Computed values

When free holes in Cu₂BeSnTe₄ (I-4) is calculated with r²SCAN + spin-orbit coupling (remark: The undoped crystal's own electrons and holes change the coefficient by 10 μV/K or more up to 10¹⁸ per cm³ at 300 K, up to 10¹⁹ at 600 K and up to 10²⁰ at 900 K, and the second set's often at heavier doping and lower temperature too. Those values, of which some even have their sign reversed, hang on the gap, and on giving electrons and holes the same relaxation time. r2SCAN usually makes a gap too narrow. HSE06 gives these bands a gap of 0.57 eV), the (S²σ/τ)_max at room temperature is 5.2 ×10¹⁰ W/(m K² s), the (S²σ/τ)_max at T = 600 K is 19 ×10¹⁰ W/(m K² s) and the (S²σ/τ)_max at T = 900 K is 39 ×10¹⁰ W/(m K² s).
We ran HSE06 + spin-orbit coupling on conduction electrons in ordered Ba₀.₇₅Sr₀.₂₅O (Cmmm) and found that its (S²σ/τ)_max at room temperature is 9.3 ×10¹⁰ W/(m K² s), its (S²σ/τ)_max at T = 600 K is 28 ×10¹⁰ W/(m K² s) and its (S²σ/τ)_max at T = 900 K is 53 ×10¹⁰ W/(m K² s).
We ran r²SCAN + spin-orbit coupling on electrons in BaIn2 (Imma) (remark: The undoped crystal's own electrons and holes change the coefficient by 10 μV/K or more up to 10²⁰ per cm³ at 300 K, up to 10²¹ at 600 K and up to 10²¹ at 900 K, and the second set's often at heavier doping and lower temperature too. Those values, of which some even have their sign reversed, hang on the overlap, and on giving electrons and holes the same relaxation time. r2SCAN can close a real gap. HSE06 gives these bands no gap) and found that its (S²σ/τ)_max at room temperature is 0.068 ×10¹⁰ W/(m K² s), its (S²σ/τ)_max at T = 600 K is 1.2 ×10¹⁰ W/(m K² s) and its (S²σ/τ)_max at T = 900 K is 2.9 ×10¹⁰ W/(m K² s).
When free holes in lanthanum trifluoride (Pmmn) is calculated with r²SCAN + spin-orbit coupling, the (S²σ/τ)_max at room temperature is 12 ×10¹⁰ W/(m K² s), the (S²σ/τ)_max at T = 600 K is 27 ×10¹⁰ W/(m K² s) and the (S²σ/τ)_max at T = 900 K is 34 ×10¹⁰ W/(m K² s).
We ran HSE06 + spin-orbit coupling on conduction electrons in BaY₆Si₃B₆O₂₄F₂ (P3m1) and found that its (S²σ/τ)_max at room temperature is 3.5 ×10¹⁰ W/(m K² s), its (S²σ/τ)_max at T = 600 K is 8.1 ×10¹⁰ W/(m K² s) and its (S²σ/τ)_max at T = 900 K is 12 ×10¹⁰ W/(m K² s).
We ran HSE06 + spin-orbit coupling on conduction electrons in cesium silver bismuth chloride double perovskite (Fm-3m) and found that its (S²σ/τ)_max at room temperature is 13 ×10¹⁰ W/(m K² s), its (S²σ/τ)_max at T = 600 K is 25 ×10¹⁰ W/(m K² s) and its (S²σ/τ)_max at T = 900 K is 27 ×10¹⁰ W/(m K² s).
We ran r²SCAN + spin-orbit coupling on conduction electrons in BaMgS₂ (Pmmn) and found that its (S²σ/τ)_max at room temperature is 3.3 ×10¹⁰ W/(m K² s), its (S²σ/τ)_max at T = 600 K is 9.0 ×10¹⁰ W/(m K² s) and its (S²σ/τ)_max at T = 900 K is 21 ×10¹⁰ W/(m K² s).
We ran r²SCAN + spin-orbit coupling on conduction electrons in SrSn₂As₂ (R-3m) (remark: The undoped crystal's own electrons and holes change the coefficient by 10 μV/K or more up to 10¹⁹ per cm³ at 300 K, up to 10²⁰ at 600 K and up to 10²⁰ at 900 K, and the second set's often at heavier doping and lower temperature too. Those values hang on the gap, and on giving electrons and holes the same relaxation time. r2SCAN usually makes a gap too narrow. HSE06 gives these bands a gap of 0.03 eV) and found that its (S²σ/τ)_max at room temperature is 24 ×10¹⁰ W/(m K² s), its (S²σ/τ)_max at T = 600 K is 53 ×10¹⁰ W/(m K² s) and its (S²σ/τ)_max at T = 900 K is 83 ×10¹⁰ W/(m K² s).
When electrons in BeCdGe2P4 (I-4) is calculated with r²SCAN + spin-orbit coupling, the (S²σ/τ)_max at room temperature is 13 ×10¹⁰ W/(m K² s), the (S²σ/τ)_max at T = 600 K is 54 ×10¹⁰ W/(m K² s) and the (S²σ/τ)_max at T = 900 K is 95 ×10¹⁰ W/(m K² s).
We ran HSE06 + spin-orbit coupling on free holes in C₆H₆CdN₄O₄ (P-1) (remark: The holes are so heavy that they may hop rather than move in bands, which the calculation assumes) and found that its (S²σ/τ)_max at room temperature is 4.7 ×10¹⁰ W/(m K² s), its (S²σ/τ)_max at T = 600 K is 3.8 ×10¹⁰ W/(m K² s) and its (S²σ/τ)_max at T = 900 K is 3.6 ×10¹⁰ W/(m K² s).
When conduction electrons in LiGaAs₂O₇ (C2) is calculated with r²SCAN + spin-orbit coupling, the (S²σ/τ)_max at room temperature is 2.6 ×10¹⁰ W/(m K² s), the (S²σ/τ)_max at T = 600 K is 7.1 ×10¹⁰ W/(m K² s) and the (S²σ/τ)_max at T = 900 K is 13 ×10¹⁰ W/(m K² s).
We ran r²SCAN + spin-orbit coupling on free holes in Ag₂AuAsS₄ (I-4) (remark: The undoped crystal's own electrons and holes change the coefficient by 10 μV/K or more up to 10¹⁸ per cm³ at 300 K, up to 10¹⁹ at 600 K and up to 10²⁰ at 900 K, and the second set's often at heavier doping and lower temperature too. Those values, of which some even have their sign reversed, hang on the gap, and on giving electrons and holes the same relaxation time. r2SCAN usually makes a gap too narrow. HSE06 gives these bands a gap of 0.83 eV) and found that its (S²σ/τ)_max at room temperature is 33 ×10¹⁰ W/(m K² s), its (S²σ/τ)_max at T = 600 K is 59 ×10¹⁰ W/(m K² s) and its (S²σ/τ)_max at T = 900 K is 67 ×10¹⁰ W/(m K² s).